{"compound": "Ba2CaO6Se", "space_group": "Fm-3m, #225", "system": "T = 600 K", "method": "r2SCAN meta-GGA", "cubic anharmonic force as a percentage of the harmonic force at classical thermal displacements": 17, "4ph percentage of the scattering rate of heat-carrying modes": 17, "tunnelling contribution as a percentage of thermal conductivity": 7}